[optB88-vdW] Zr2SSeTe2 [Pm]: volume of the conventional unit cell = 168.6 Å³, number of formula units Z = 1, volume per atom = 28.11 Å³
[r2SCAN+D3(BJ)] C6H12AgN2O8 [P-1]: unit cell volume (Z = 1) = 262.5 Å³
[PET-OMAD-S (machine-learned potential)] WS2 [P21/c]: cell volume V (Z = 4) = 200.6 Å³, volume per atom = 16.72 Å³
[r2SCAN] RhHfO2(BO3) [P-1]: cell volume V (16 atoms) = 161.3 Å³, volume per atom = 10.08 Å³
[MACE-MPA-0 (machine-learned potential)] anti-ThCr2Si2-type Gd2BiO2: unit cell volume (Z = 2) = 211.7 Å³
[r2SCAN+rVV10] V2Mo2O11 [Imm2]: volume of the conventional unit cell = 367.5 Å³, number of atoms in the cell = 30
[r2SCAN] Zr2PdBi3 [P-4m2]: unit cell volume = 145.6 Å³, number of atoms in the cell = 6
[r2SCAN] SrAuSnF7 [Ima2]: unit cell volume (120 atoms) = 1810 Å³